Simulation summary

C₄H₆NiO₆ in P2₁/c, No. 14 | r2SCAN+U+rVV10 | stacking period per layer in the parent crystal: 4.72 angstrom | shortest interlayer contact distance d_min: 1.68 angstrom
TiNbTe4 in P2/m | r2SCAN+rVV10 | stacking period per layer in the parent crystal: 6.76 angstrom | shortest interlayer contact distance d_min: 3.89 angstrom